Compound & Symmetry & Method & Remark & Result \\
\hline
AlIn2GaTeSe3 & Cm & PBE+D3(BJ) & - & conventional cell volume 451.2 Å³; number of formula units Z 2 \\
orthorhombic GeLa$_2$MgO$_6$ & Fdd2 & r2SCAN meta-GGA & - & volume of the unit cell (Z = 16) 1885 Å³ \\
Pd & Fm-3m & EAM (force field) & - & cell volume V (4 atoms) 58.86 Å³ \\
LiRh2In & Fm-3m & r2SCAN meta-GGA & - & cell volume V (16 atoms) 236.0 Å³; volume per atom 14.75 Å³ \\
tetragonal Si$_7$Sn & P$\bar{4}$m2 & rSCAN & - & unit cell volume 173.3 Å³; number of formula units Z 1 \\
LaIrGeSi & Cmcm & r2SCAN meta-GGA & - & cell volume V (Z = 4) 321.3 Å³ \\
Co2NiSn & P4/mmm & r2SCAN meta-GGA & doubtful: it relaxed to a cell whose proportions differ from the given one's by over 8% & volume of the conventional unit cell 52.13 Å³; number of formula units Z 1 \\
orthorhombic Cu$_6$Mg$_5$Sc & Cmmm & r2SCAN meta-GGA & - & unit cell volume 373.2 Å³; number of formula units Z 2 \\
tetragonal FeMo$_4$W$_5$ & P4/mmm & r2SCAN meta-GGA & - & unit cell volume 154.4 Å³; number of formula units Z 1; volume per atom 15.44 Å³ \\
orthorhombic Ba$_4$CuPt$_2$Sb$_4$Zn & Imm2 & optB88-vdW & - & cell volume (24 atoms) 728.3 Å³; volume per atom 30.35 Å³ \\
trigonal Mg$_2$Pb$_2$SSe$_3$ & P3m1 & HSE06 hybrid DFT & - & cell volume V 249.7 Å³; number of formula units Z 1 \\
RaSr3Co4O12 & P1 & r2SCAN+U & - & volume of the unit cell (20 atoms) 254.6 Å³ \\
Sn & Ia-3 & DFT (PBE) & - & conventional cell volume (16 atoms) 541.6 Å³; volume per atom 33.85 Å³ \\
rhombohedral Nb$_7$Zn$_6$ & R$\bar{3}$m & r2SCAN meta-GGA & - & cell volume V (hexagonal axes, Z = 3) 622.0 Å³ \\
monoclinic S$_5$Sc$_2$ & Cc & r2SCAN+rVV10 & - & unit-cell volume (28 atoms) 597.8 Å³ \\
orthorhombic AsPRu & Pmn2$_1$ & r2SCAN meta-GGA & - & conventional cell volume 94.15 Å³; number of atoms in the cell 6 \\
orthorhombic Al$_2$As$_2$InN & Immm & PET-OMAD-S (machine-learned potential) & - & volume of the unit cell 190.0 Å³; number of atoms in the cell 12 \\
tetragonal Hf$_5$Ru$_3$ & P4/mmm & r2SCAN-L & - & unit cell volume (8 atoms) 144.9 Å³; volume per atom 18.12 Å³ \\
In4GaAs2Sb3 & R3m & DFT (PBEsol) & - & volume of the conventional unit cell (hexagonal axes) 924.5 Å³; number of formula units Z 3 \\
trigonal CdSe$_3$Zn$_2$ & P3m1 & HSE06 hybrid DFT & - & volume of the unit cell (Z = 2) 300.6 Å³ \\
Y3SeS2 & Immm & DFT (PBEsol) & - & unit-cell volume (Z = 2) 254.8 Å³ \\
monoclinic Cd$_2$Li$_3$O$_6$Rh & C2/m & r2SCAN meta-GGA & - & cell volume V 259.9 Å³; number of formula units Z 2 \\
layered CrLiO$_2$ & R$\bar{3}$m & r2SCAN+U & - & volume of the conventional unit cell (hexagonal axes) 104.8 Å³; number of formula units Z 3 \\
Hf5Sb4 & I4/m & DFT (PBEsol) & - & volume of the conventional unit cell 431.0 Å³; number of formula units Z 2 \\